Task: estimate the SevenNet-l3i5 (machine-learned potential) result for ZrVP (I4/mmm).
Answer: conventional cell volume (12 atoms) 185.8 Å³

Q: What does r²SCAN give for Cd3In2GaSb3S3 (Cm)?
A: The conventional cell volume (Z = 2) is 703.1 Å³ and the volume per atom is 29.30 Å³.

Q: What does HSE06 give for Ta5Si (R-3m)?
A: The conventional cell volume (hexagonal axes) is 320.4 Å³ and the number of atoms in the cell is 18.

Task: estimate the LDA result for MgSn2O4 (R3m).
Answer: conventional cell volume (hexagonal axes) 563.8 Å³, number of formula units Z 6 and volume per atom 13.42 Å³

Task: estimate the PET-OMAD-S (machine-learned potential) result for AlAg2SrSe4 (I222).
Answer: conventional cell volume 380.4 Å³ and number of atoms in the cell 16

Q: What does PBEsol give for Al4TiLa (P6/mmm)?
A: The conventional cell volume (Z = 1) is 117.9 Å³.

Q: What does PBEsol give for PtSi (C2/m)?
A: The conventional cell volume is 127.7 Å³ and the number of atoms in the cell is 8.

Q: What does PET-OMat-S (machine-learned potential) give for Ta2HfC3 (Immm)?
A: The conventional cell volume is 139.2 Å³ and the number of atoms in the cell is 12.

Q: What does r²SCAN give for PtCuBe2 (Fm-3m)?
A: The conventional cell volume (16 atoms) is 169.1 Å³ and the volume per atom is 10.57 Å³.

Task: estimate the r²SCAN result for Sn2Mo2C (P63/mmc).
Answer: conventional cell volume 170.9 Å³, number of atoms in the cell 10 and volume per atom 17.09 Å³

Q: What does r²SCAN+rVV10 give for Sc2Te (P63/mmc)?
A: The conventional cell volume is 157.1 Å³ and the number of atoms in the cell is 6.

Task: estimate the r²SCAN+U result for NiPr2BaO5 (Immm).
Answer: conventional cell volume (18 atoms) 272.9 Å³

Q: What does r²SCAN give for Pd2LuSi2 (I4/mmm)?
A: The conventional cell volume is 165.0 Å³ and the number of atoms in the cell is 10.

Task: estimate the PBEsol result for Zn4CuY (P-6m2).
Answer: conventional cell volume (Z = 1) 94.44 Å³

Task: estimate the HSE06 result for Ti2GeC MAX phase (P63/mmc).
Answer: conventional cell volume (Z = 2) 104.8 Å³

Task: estimate the r²SCAN result for HfSiC2 (R3m).
Answer: conventional cell volume (hexagonal axes, Z = 3) 157.2 Å³